Simulation summary

According to r²SCAN, TiFe4Si2 (P42/mnm) has a net magnetization of 1.25 μB/atom. At the LDA (VWN) level, Cs2La2SSe3 (P3m1, no. 156) (+1.5% biaxial strain parallel to (0001)) shows a calculated smallest valence-to-conduction band gap at the same k-point of 2.440 eV. According to LDA, RuCo3GeSi3 (R3, no. 146) (-3% biaxial strain parallel to (0001)) (remark: doubtful) has a strain energy of 25.95 meV/atom and a mean in-plane stress σ∥ (positive = tensile) of -12.37 GPa. According to r²SCAN, LaGa2 (P6/mmm) has an interband contribution to ε2 at 3 eV of 15 and an interband contribution to ε2 at 5 eV of 9.3.